{"compound": "orthorhombic V4AuAl3", "space_group": "Immm, no. 71", "method": "r²SCAN", "mean atomic volume [Å³ per atom]": 14.5}
{"compound": "Pt3Ir on amorphous HfSiO4", "method": "r2SCAN with HSE06 band edges", "remark": "a learned potential made the glass; doubtful", "Schottky barrier height for holes [eV]": 3.418}
{"compound": "LaScSe3", "space_group": "Pnma", "method": "PET-OMat-S+D3(BJ) (machine-learned potential)", "min. optical phonon freq. at Γ (imag. as negative) [cm⁻¹]": 40.65}
{"compound": "hexagonal Ba2CdSiF2", "space_group": "P63/mmc, no. 194", "method": "derived from HSE06 and from an estimate of the branch point (r2SCAN+rVV10)", "shifted charge neutrality level (CNL) above the VBM [eV]": -1.210}
{"compound": "Zr4Pt4SiGe3", "space_group": "Pm", "method": "PET-OMAD-S (machine-learned potential)", "mean atomic volume [Å³ per atom]": 16.6}
{"compound": "Co3AgAu3", "space_group": "I4mm", "method": "v2-sregTM", "DOS near E_F (about ±0.2 eV) [states/eV per atom]": 0.655, "electron spin polarization in an energy window around E_F [%]": -60.93, "largest local spin magnetic moment μ_spin [μ_B]": 1.917}
{"compound": "trigonal Rb3Ca2PbF9", "space_group": "P-3m1, no. 164", "method": "r²SCAN", "hole eff. mass (ab plane) [m0]": 16, "hole effective mass along the c axis [m0]": 39}
{"compound": "triclinic C12H20N12Na2NiO18", "space_group": "P-1, no. 2", "method": "r2SCAN+rVV10", "modulus of rigidity [GPa]": 13.5, "Young's modulus (Y) [GPa]": 35.8, "lateral contraction ratio ν": 0.33, "ρ [g cm⁻³]": 2.07, "B [GPa]": 27.8, "universal anisotropy index (5G_V/G_R + K_V/K_R − 6)": 7.7}
{"compound": "orthorhombic In4N3As", "space_group": "Pmm2, no. 25", "method": "HSE", "min. optical phonon freq. at Γ (imag. as negative) [cm⁻¹]": 64.87}
{"compound": "rhombohedral MnAl2TiO6", "space_group": "R3, no. 146", "method": "r2SCAN+U shifted to the HSE06 gap", "direct absorption edge (α = 1 μm⁻¹) [eV]": 3.50, "computed optical absorption onset relative to E_g [eV]": 0.01, "direct absorption edge (α = 10 μm⁻¹) [eV]": 3.60, "direct optical absorption coefficient α at λ = 589 nm [per μm]": 0.00, "ideal solar cell efficiency for a 0.5 μm thick absorber with direct absorption only [%]": 1.3}
{"compound": "tetragonal AgGa5S8", "space_group": "P-42m, no. 111", "method": "r²SCAN", "bulk modulus [GPa]": 45}
{"compound": "ZrIr2Zn", "space_group": "P4/mmm", "method": "r²SCAN", "remark": "metallic, and in good metals electrons carry most of the heat", "electronic thermal conductivity from the Wiedemann–Franz law at 300 K [W/mK]": 75, "bulk modulus divided by modulus of rigidity": 2.63, "longitudinal wave speed c_L [km s⁻¹]": 4.78, "speed of sound (transverse waves) [km s⁻¹]": 2.40, "average sound speed v_avg [km s⁻¹]": 2.69, "Debye temperature [K]": 322, "κ_min [W/mK]": 0.86}
{"compound": "tetragonal AgScSe2", "space_group": "P-421m, no. 113", "method": "r2SCAN shifted to the HSE06 gap", "refractive index extrapolated to infinite wavelength": 3.05, "clamped-ion dielectric permittivity ε(∞)": 9.30, "RI at 589 nm": 3.83, "optical anisotropy Δn in the long-wavelength limit": 0.060, "optical birefringence at 589 nm": 0.034, "direct absorption edge (α = 1 μm⁻¹) [eV]": 2.04}
{"compound": "triclinic C16H10S2", "space_group": "P-1, no. 2", "method": "r2SCAN+rVV10", "C11 [GPa]": 17.4, "C12 [GPa]": 8.1, "C13 [GPa]": 9.5, "C22 [GPa]": 13.6, "C23 [GPa]": 7.4, "C33 [GPa]": 19.0}
{"compound": "Ca3PbS4", "space_group": "I4/mmm", "method": "r2SCAN+rVV10", "bulk modulus [GPa]": 62}
{"compound": "calcite-type iron borate", "method": "r²SCAN", "bulk modulus [GPa]": 193, "expt.": "bulk modulus = 223.5 GPa (trigonal, 298 K, adiabatic, Hill average from measured single-crystal stiffnesses, Brillouin scattering)"}
{"compound": "tetragonal K4Ni3F10", "space_group": "I4/mmm, no. 139", "method": "r2SCAN+U", "largest sphere-integrated spin magnetic moment [μ_B]": 1.74}
{"compound": "hexagonal Nb2VAlB8", "space_group": "P6/mmm, no. 191", "method": "r²SCAN", "imaginary part of the interband dielectric function at 3 eV": 18, "imaginary part of the interband dielectric function at 5 eV": 9.1}
{"compound": "LiSrPO4", "space_group": "P61", "method": "r²SCAN", "barrier height for polarisation switching, upper bound [meV/atom]": 146, "upper bound on the polar well depth [meV/atom]": 35.9, "upper bound on the theoretical polarization switching field [MV/cm]": 291, "energy of the nonpolar reference structure relative to the polar phase [meV/atom]": 35.9}
{"compound": "NiCuIn3", "space_group": "P3m1", "system": "neutral Cu-on-Ni antisite, 30-atom cell", "method": "PBEsol+DMFT", "long-time d-shell moment in the paramagnet (maximum over sites) [μ_B]": 0.037, "instantaneous d-shell moment (maximum over sites) [μ_B]": 0.937}
{"compound": "monoclinic Na2PaMoO6", "space_group": "C2/m, no. 12", "method": "r²SCAN", "mean atomic spin moment of molybdenum including its induced spin density [μ_B]": 1}
{"compound": "orthorhombic calcium fluoride", "method": "r²SCAN", "Froehlich coupling parameter of the electron polaron": 4.18, "electron polaron binding energy E_p [meV]": 240, "polaronic electron mass [m0]": 1.7, "Fröhlich electron-phonon coupling parameter for holes": 11.3, "mean LO phonon frequency ω_LO [meV]": 54}
{"compound": "Sc4Se3S", "space_group": "Pm-3m", "system": "no spin", "method": "r2SCAN+rVV10", "ΔH_f [eV/atom]": -1.89}
{"compound": "trigonal MgInAlF6", "space_group": "P312, no. 149", "system": "for T = 300 K", "method": "r²SCAN", "size of cubic forces relative to harmonic forces in per cent for classical thermal motion": 17, "4ph percentage of the scattering rate of heat-carrying modes": 27, "percentage of κ_lat carried by phonon coherences": 23}
{"compound": "monoclinic Rb4U3PuO12", "space_group": "C2/m, no. 12", "method": "r2SCAN+U", "Rb 4p orbital occupancy per atom": 5.9, "occupied Rb 4p band center relative to the valence band maximum [eV]": -9.80, "U 6d orbital occupancy per atom": 1.7, "occupied U 6d band center relative to the valence band maximum [eV]": -3.73, "U 5f orbital occupancy per atom": 2.5, "occupied U 5f band center relative to the valence band maximum [eV]": -1.92}
{"compound": "orthorhombic BaGa2Se4", "space_group": "Cccm, no. 66", "system": "Se_Ga center", "method": "r2SCAN+rVV10 with HSE06 band edges", "ZPL (h⁺ capture at q = -1) [eV]": 1.49, "d_FC (hole capture, initial charge state -1) [eV]": 0.46, "mean energy of the phonons coupled to hole capture by a centre of charge -1 [meV]": 13, "lower bound on the Huang–Rhys factor S for hole capture in charge state -1": 35.1, "classical activation barrier to radiationless hole capture at a centre of charge -1 [eV]": 0.58, "luminescence band maximum for radiative capture of a hole by the defect with charge -1 [eV]": 1.03}
{"compound": "orthorhombic bismuth trifluoride", "space_group": "Imm2, no. 44", "method": "HSE", "computed min. direct gap [eV]": 7.05, "computed band gap including spin-orbit coupling [eV]": 5.61, "computed spin-orbit-corrected direct band-gap energy [eV]": 5.79}
{"compound": "CrTi2S6", "space_group": "C2/m", "system": "(40-1) surface, ending in S over Ti", "method": "r2SCAN+rVV10", "magnetic moment within the atomic spheres of the uppermost Cr atoms [μ_B]": 2.52}
{"compound": "(NH4)2InF5", "space_group": "C2/c", "method": "HSE", "computed min. direct gap [eV]": 7.46, "computed band gap including spin-orbit coupling [eV]": 7.27}
{"compound": "orthorhombic Ti2V3Al3", "space_group": "Pmmm, no. 47", "method": "r²SCAN", "remark": "metallic, and in good metals electrons carry most of the heat", "bulk modulus divided by modulus of rigidity": 1.58, "longitudinal wave speed c_L [km s⁻¹]": 6.94, "speed of sound (transverse waves) [km s⁻¹]": 4.06, "average sound speed v_avg [km s⁻¹]": 4.51, "Debye temperature [K]": 544, "κ_min [W/mK]": 1.4}
{"compound": "Na2KPdCl5F", "space_group": "Cm", "method": "SevenNet-l3i5 (machine-learned potential)", "remark": "without LO-TO splitting", "highest Γ-point phonon frequency [cm⁻¹]": 353}
{"compound": "trigonal Cd3HgZn2S6", "space_group": "P3m1, no. 156", "method": "r2SCAN+D3(BJ)", "average electron effective mass [m0]": 0.15}